crystal & space group & theory & remark & net magnetic moment per f.u. [μB] \\
\hline
La3NpO6Cl3 & P6_3/m & r²SCAN+U & - & 0.00 \\
Na2ThIr4Si4 & I4/mmm & r²SCAN & the magnetic order is undecided & 1.11 \\
Nb2V5 & P6/mmm & r²SCAN & - & 0.00 \\
TlNbO3 & I41md & r²SCAN & - & 0.00 \\
NpI4 & C2/c & r²SCAN+rVV10 & - & 0.00 \\
RbCrBr3 & Pm-3m & r²SCAN+rVV10 & - & 4.0 \\
WCr2PtP & P4/mmm & HSE06 & - & 0.45 \\
SrZnMn(PO4)2 & P-1 & r²SCAN+U & - & 0.00 \\
FeCo5Ga2 & P4/mmm & r²SCAN & - & 10.81 \\
GaAl3O6 & R3 & r²SCAN+rVV10 & - & 0.00 \\
D022 VPt3 & I4/mmm & revTPSS & in its own antiferromagnetic order & 0.00 \\
chromium antimony trisulfide (CrSbS3) & Pnma & mBEEF & - & 3.0 \\
PbHo5Te5 & C2/m & r²SCANh & 4f moments left out & 0.00 \\
CoNi5Rh2 & I4/mmm & r²SCAN & - & 7.72 \\
Zr3Al & Pm-3m & PBEsol & - & 0.00 \\
ErMoB4 & Cmmm & PBE & 4f moments left out & 0.00 \\